DFT results

With derived from AMSET without the carriers' screening of phonons (r2SCAN's bands fitted to HSE06's, with spin-orbit coupling), and from the phonons' Boltzmann equation (r2SCAN), we obtain for AgZn₂GaSe₄ (space group I4̄2m, #121) a maximum p-type thermoelectric figure of merit at 600 K (κ_L scaled from 300 K) of 0.39.

Calculations on half-Heusler LiZnAs (space group F-43m) with derived from AMSET without the carriers' screening of phonons (r2SCAN's bands fitted to HSE06's, with spin-orbit coupling), and from the phonons' Boltzmann equation (r2SCAN+rVV10) yield a maximum p-type thermoelectric figure of merit at 600 K (κ_L scaled from 300 K) of 0.265.